Calculated properties

Formula & Space group & Case & expt. & Method & Remark & Result \\
\hline
Li3IrF7 & Cm & - & - & r²SCAN shifted to the HSE06 gap & - & refractive index at 589 nm (nearly perpendicular to the ab plane) 1.54; refractive index at 589 nm (at 6° from a) 1.69; refractive index at 589 nm (along b) 1.69 \\
MgZnTe2 & I-42d & - & - & rev-vdW-DF2 & doubtful: it includes the strain energy of another functional's geometry & formation energy -0.6 eV/atom \\
Sc$_{2}$Te & Immm & - & - & HSE06 & - & sizes of the largest moments within atomic spheres (Sc) 0.32 μB \\
PbHSeBr & P63mc & - & - & r²SCANh & - & calculated smallest direct gap 3.692 eV \\
Rh$_{2}$GeS$_{5}$ & Pnnm & - & - & r²SCAN+rVV10 & - & formation energy -0.4 eV/atom \\
MoPO4 & Cmcm, orthorhombic & temperature: 300 K & - & r²SCAN+U & - & frequency below which heat is carried (50%) 73 cm-1; frequency below which heat is carried (90%) 174 cm-1 \\
wurtz-stannite Ag$_{2}$MnSnS$_{4}$ & - & - & - & r²SCAN & - & largest atomic moment 4.18 μB; magnetisation 0.00 T; lead of parallel spins over the best other order -7 meV per magnetic atom \\
tetragonal copper dialuminide (101)/tetragonal silver gallium selenide (101) stack & - & - & - & r²SCAN+rVV10 & this method failed a lab check: work of separation & work of separation 1.21 J/m² \\
Cs$_{3}$Y$_{3}$ThTe$_{8}$ & R$\bar{3}$m & - & - & r²SCAN+rVV10 & - & energy above hull 2 meV/atom; cohesive energy 4.40 eV/atom; density 5.13 g/cm³; formation energy with spin-orbit coupling -1.616 eV/atom \\
HfNbZn & Amm2 & - & - & r²SCAN & metallic, and in good metals electrons carry most of the heat & bulk over shear modulus 4.75; longitudinal sound speed 4.00 km/s; transverse sound speed 1.62 km/s; mean sound speed 1.84 km/s; Debye temperature 209 K; minimum lattice thermal conductivity 0.59 W/(m K) \\
MgNi5P3 & Cmcm & - & - & r²SCAN & - & reflectance (450 nm) 48 %; reflectance (550 nm) 55 %; reflectance (633 nm) 56 %; reflectance (650 nm) 56 % \\
rock-salt EuTe & Fm$\bar{3}$m & - & Debye temperature 140 K (calorimetric, specific heat) & RPBE & - & longitudinal speed of sound 2.99 km/s; transverse speed of sound 1.82 km/s; Debye temperature 177 K \\
La$_{3}$Pt$_{4}$Al$_{2}$ & C2/m & - & - & r²SCAN & - & interband ε2 (3 eV) 12; interband ε2 (5 eV) 8.3 \\
La$_{3}$Pt$_{7}$Si$_{4}$ & C2/m & - & - & r²SCAN & - & interband ε2 (3 eV) 14; interband ε2 (5 eV) 8.5 \\
La$_{2}$YFe$_{9}$ & R$\bar{3}$m & - & - & r²SCAN with spin–orbit coupling & - & magnetic anisotropy energy -0.066 meV per magnetic atom; spin magnetisation 1.22 T \\
Sc2Rh3Au3 & P4mm & - & - & r²SCAN+rVV10 & - & mean surface energy of the equilibrium shape 1.959 J/m²; share of the equilibrium shape on its main form of face 28 %; flatness of the equilibrium shape 1.22; elongation of the equilibrium shape 1; sphericity of the equilibrium shape 0.95; formation energy of a 5 nm particle -0.450 eV per atom \\